{"compound": "ZnInGaTe2Se2", "space_group": "C2", "method": "r²SCAN+rVV10", "S_vib(50 K) [J/(mol K)]": 46.9, "S_vib(100 K) [J/(mol K)]": 116.2, "S_vib(200 K) [J/(mol K)]": 216.3, "S_vib(298 K) [J/(mol K)]": 281.4, "S_vib(600 K) [J/(mol K)]": 401.1, "S_vib(1000 K) [J/(mol K)]": 489.3}